Calculated properties

r²SCAN+rVV10 run on barium zirconium selenide (C2221, #20) finished: shortest Zr–Se bond length = 2.59 angstrom, shortest Ba–Se bond length = 3.56 angstrom
r²SCAN+rVV10 run on Tl3RbBr6 (P21/c, #14) finished: shortest Tl–Br bond length = 2.75 angstrom, shortest Rb–Br bond length = 3.32 angstrom
r2SCAN run on Pt5Ni5La2 (Pmmm, #47) finished: distance between nearest nickel atoms = 2.55 angstrom, shortest Ni–Pt bond length = 2.56 angstrom, distance between nearest platinum atoms = 2.69 angstrom, shortest La–Pt bond length = 2.94 angstrom
r2SCAN run on Ga-1212 (GaCu2PrSr2O7) finished: shortest Ga–O bond length = 1.83 angstrom, shortest Cu–O bond length = 1.94 angstrom, shortest Sr–O bond length = 2.47 angstrom, shortest Pr–O bond length = 2.48 angstrom
r2SCAN run on Sr3GeO5 (P4/ncc, #130) finished: shortest Ge–O bond length = 1.76 angstrom, shortest Sr–O bond length = 2.44 angstrom
r2SCAN run on Ag6SF5 (C2/m, #12) finished: shortest Ag–F bond length = 2.29 angstrom, shortest Ag–S bond length = 2.45 angstrom
r2SCAN run on TlLi4SbO6 (C2, #5) finished: shortest Sb–O bond length = 2.00 angstrom, shortest Li–O bond length = 2.04 angstrom, shortest Tl–O bond length = 2.25 angstrom
r2SCAN run on ZnAu4Mg2Ca (R-3m, #166) finished: shortest Au–Zn bond length = 2.62 angstrom, shortest Mg–Au bond length = 2.74 angstrom, shortest Ca–Au bond length = 3.11 angstrom
r2SCAN run on V6MgGe6 (P6/mmm, #191) finished: shortest Mg–Ge bond length = 2.58 angstrom, distance between nearest vanadium atoms = 2.59 angstrom, shortest V–Ge bond length = 2.60 angstrom
r2SCAN run on GaPt2Ca2 (Immm, #71) finished: shortest Pt–Ga bond length = 2.55 angstrom, shortest Ca–Pt bond length = 3.06 angstrom
r2SCAN run on Pd2FeLa6 (P21/c, #14) finished: shortest La–Fe bond length = 2.60 angstrom, shortest La–Pd bond length = 2.98 angstrom
r²SCAN+rVV10 run on Sr3YbI8 (Cm) finished: shortest Yb–I bond length = 3.08 angstrom, shortest Sr–I bond length = 3.22 angstrom
r2SCAN run on RhSr2BaO5 (Immm, #71) finished: shortest Rh–O bond length = 1.91 angstrom, shortest Sr–O bond length = 2.47 angstrom, shortest Ba–O bond length = 2.90 angstrom
r²SCAN+U run on MnLi2Cl5 (Cm, #8) finished: shortest Mn–Cl bond length = 2.28 angstrom, shortest Li–Cl bond length = 2.42 angstrom
r2SCAN run on Cu2Pd2Ta (C2/m, #12) finished: distance between nearest copper atoms = 2.60 angstrom, shortest Ta–Pd bond length = 2.65 angstrom
r2SCAN run on GaMgNaF6 (P-31c, #163) finished: shortest Ga–F bond length = 1.90 angstrom, shortest Mg–F bond length = 1.99 angstrom, shortest Na–F bond length = 2.32 angstrom
r²SCAN+rVV10 run on Ca2Ba2P2O (I4/mmm, #139) finished: shortest Ca–O bond length = 2.31 angstrom, shortest Ba–O bond length = 2.83 angstrom, shortest Ca–P bond length = 3.10 angstrom
r²SCAN+rVV10 run on BaNaCsBr4 (P21/m, #11) finished: shortest Na–Br bond length = 2.69 angstrom, shortest Ba–Br bond length = 3.24 angstrom, shortest Cs–Br bond length = 3.49 angstrom
r²SCAN+rVV10 run on Nb3S4 (P-3m1, #164) finished: shortest Nb–S bond length = 2.46 angstrom
r²SCAN+U run on Pu2HgCuO8 (P2/m, #10) finished: shortest Pu–O bond length = 1.83 angstrom, shortest Cu–O bond length = 1.87 angstrom, shortest Hg–O bond length = 2.01 angstrom
r2SCAN run on Eu2BaF8 (C2/m, #12) finished: shortest Eu–F bond length = 2.29 angstrom, shortest Ba–F bond length = 2.72 angstrom
r2SCAN run on Pd6TaMg (P4/mmm, #123) finished: distance between nearest palladium atoms = 2.73 angstrom, shortest Ta–Pd bond length = 2.74 angstrom, shortest Mg–Pd bond length = 2.79 angstrom
r2SCAN run on FeZrGe2 (P4/nmm, #129) finished: shortest Fe–Ge bond length = 2.50 angstrom, distance between nearest germanium atoms = 2.64 angstrom, shortest Zr–Ge bond length = 2.79 angstrom
r2SCAN run on SnPd3Mg2 (P-3m1, #164) finished: shortest Mg–Pd bond length = 2.73 angstrom, shortest Pd–Sn bond length = 2.76 angstrom